Q: What does SCAN+rVV10 give for Ni2SiV (space group P2_1/m) (P = 20 GPa)?
A: The reflectance at 589 nm is 56.69 %, the refractive index at 589 nm is 3.680, the extinction coefficient at 589 nm is 3.476, the refractive index at 193 nm is 1.856 and the extinction coefficient at 193 nm is 2.023.